Simulation summary

* Li3MgAg4 (Im-3m): DFT (PBEsol) (remark: doubtful: it includes the strain energy of another functional's geometry) mixing energy relative to MgAg and LiAg in the Pm-3m structure 7.367 meV/atom